DFT results

r²SCAN+rVV10 predicts that amorphous As31Sb31Se38 (remark: a learned potential made the glass) has a dens. of 5.187 g/cc, a modulus of elasticity in tension of 21.327 GPa, an average number of nearest neighbors per atom of 2.693, an average distance between bonded atoms of 2.606 angstrom and a formation energy relative to the pure elements of -0.046 eV per atom.
r2SCAN gives O10 Os2 Yb3 (C2/m) a total magnetic moment per atom of 0.00 μB per atom.
r²SCAN+SOC predicts that mobile holes (h⁺) in Al1 F1 O3 Sr2 (P4/nmm) has a Seebeck coefficient at 600 K and a carrier concentration of 1e+18 cm⁻³ of 656 uV/K, a Seebeck coefficient at 600 K and a carrier concentration of 1e+19 cm⁻³ of 458 uV/K, a Seebeck coefficient at 600 K and a carrier concentration of 1e+20 cm⁻³ of 260 uV/K and a Seebeck coefficient at 600 K and a carrier concentration of 1e+21 cm⁻³ of 77 uV/K.
r2SCAN predicts that Au1 Cu2 Pt1 Ti2 Zn2 (P-4m2) has a G of 32.5 GPa, a modulus of elasticity in tension of 91.3 GPa, a Poisson ratio (ν) of 0.41, a crystallographic density Dx of 10.7 g/cc, a K of 160 GPa and a universal elastic anisotropy index of 9.7.
r²SCAN with HSE06 band edges predicts that Ta2Si on GaN(0001) (remark: this method failed its lab check) has an electron injection barrier of 0.37 eV and a hole injection barrier of 2.79 eV.
r2SCAN predicts that Au1 Ba2 Pt3 Zn4 (P-4m2) has an ε″ (interband, 3 eV) of 9.3 and an ε″ (interband, 5 eV) of 4.5.
r²SCAN+rVV10 with HSE06 band edges predicts that La₂Si₂O₇ (001) grown on GeS (100) has a hole barrier from La₂Si₂O₇ into GeS of -2.49 eV and an electron barrier from GeS into La₂Si₂O₇ of 2.77 eV.
r2SCAN gives Cu2 Sr3 Zn4 (C2/m) an unscreened plasma energy of the conduction electrons of 3.87 eV, a lowest principal unscreened plasma frequency of 2.68 eV, a lowest plasmon energy ħω_pl of 10.34 eV, a plasmonic figure of merit −ε′/ε″ at 633 nm of 0.95, a solar absorptance of an opaque sample of 31 % and a luminous transmittance of a 10 nm thick film of 38 %.
HSE06 gives La2 Rh2 Sn1 (Immm) a calculated band gap of 0.00 eV.
r2SCAN predicts that Bi1 Mg7 (P-6m2) has a spectral width of the indefinite-permittivity range of 0.00 eV and an avg. Im ε_inter for λ from 800 to 2500 nm of 75.
HSE06+SOC gives the GaAsP (P content 12.5%)/InGaP (In content 12.5%) heterojunction, strained to In₀.₃₇₅Ga₀.₆₂₅P (110) an electron barrier from GaAs₀.₈₇₅P₀.₁₂₅ into In₀.₁₂₅Ga₀.₈₇₅P of 0.131 eV, a hole barrier from GaAs₀.₈₇₅P₀.₁₂₅ into In₀.₁₂₅Ga₀.₈₇₅P of 0.385 eV, a calculated band gap Eg of GaAs₀.₈₇₅P₀.₁₂₅ of 1.49 eV and a calculated band gap Eg of In₀.₁₂₅Ga₀.₈₇₅P of 2.01 eV.
r2SCAN gives wurtzite beryllium telluride (temperature: 300) a κph ∥ c (300 K, BTE, r2SCAN) of 58.16 W/m-K.
r²SCAN+rVV10 gives the (031) surface plane of Rb2 Te2 (Pbam) a surface energy γ of 0.32 J m-2.
r²SCAN+D4+SOC gives nitrogen-site carbon (C_N) (site 3 of 4) in Al3 Ga2 N4 P1 (R3m) (substitution level 1/12) a mean density of states in a window of roughly ±0.4 eV centred on EF of 0.041 states/eV per atom.
r2SCAN gives SrPdZn4 (Pmma) a Fermi-level density of states of 0.42 per eV per atom.
r2SCAN gives Sc3 Sn1 (I4/mmm) an atomic volume of 23.0 Å³/atom.
SG4 gives Ga1 O3 Sb1 (R3m) (at 1.5 GPa) an εs of 17.1.
r2SCAN predicts that Co2WAl (P4/mmm) (remark: The state that began with all its spins parallel has lost its moments, and lies 62 meV per spin above this order in r2SCAN, which is far less than parallel spins do in the model. So its spins don't follow the model, and none of these values can be relied on) has a Néel transition temperature of 406 K, a magnetic ordering temperature in the mean-field approximation of 636 K, a Curie–Weiss temperature of -765 K, a magnon energy bandwidth of 405 meV and a speed of the fastest magnons of 110 km s⁻¹.
r²SCAN+U predicts that MgCr2O2(PO4)2 (P-1) has an elastic modulus c45 of 10.4 GPa, an elastic modulus c46 of 6.4 GPa and an elastic modulus c56 of 0.1 GPa.
r2SCAN gives Cu3 La1 Zn1 (I4mm) a real part of the dielectric function at 633 nm of -12 and an imaginary part of the relative permittivity at 633 nm of 13.
r2SCAN gives ordered RuAs₁.₅P₀.₅ (Pm) an average longitudinal optical (LO) phonon energy of 37 meV.
r2SCAN predicts that Bi2 Ca2 Cl1 O12 P3 (Cm) has a G of 26 GPa and a modulus of elasticity in tension of 67 GPa.
r2SCAN gives Ag3 P7 Sn1 (P2₁/m) (temperature: 300 K) a phonon frequency below which 50% of the heat is carried of 34 cm⁻¹ and a phonon frequency below which 90% of the heat is carried of 88 cm⁻¹.
r2SCAN predicts that B19 TiAu martensite has a root-mean-square displacement of Ti along one axis at 0 K of 0.045 angstrom and a root-mean-square displacement of Au along one axis at 0 K of 0.032 angstrom.